Formula	Symmetry	Case	Method	Static permittivity
Ag2Ga2Te3S	C2	-	r²SCAN and r²SCAN+rVV10	11.6
CaGeTe2	R-3m	under an applied pressure of 4 GPa	GGA-PBEsol	31.5
NaBa2AgBr6	R3	-	GGA-PBEsol	7.6
NZP-type RbTi2(PO4)3	-	-	r2SCAN meta-GGA	14.7